First-principles data

1. stannite Cu2HgSiTe4, electrons as charge carriers: r2SCAN + spin-orbit coupling (remark: The undoped crystal's own electrons and holes change the coefficient by 10 μV/K or more up to 10¹⁸ per cm³ at 300 K, up to 10¹⁹ at 600 K and up to 10¹⁹ at 900 K, and the second set's often at heavier doping and lower temperature too. Those values hang on the gap, and on giving electrons and holes the same relaxation time. r2SCAN usually makes a gap too narrow. HSE06 gives these bands a gap of 0.65 eV) maximum S²σ/τ at 300 K 3.9 ×10¹⁰ W/(m K² s), maximum S²σ/τ at 600 K 12 ×10¹⁰ W/(m K² s), maximum S²σ/τ at 900 K 22 ×10¹⁰ W/(m K² s)
2. C15H19NO3S (space group No. 2): r2SCAN+rVV10 effective electron mass at 22° to the [110] direction 3.4 m₀, effective electron mass at 9° to the [101] direction 4.1 m₀, effective electron mass at 6° to the [1−1−1] direction 15 m₀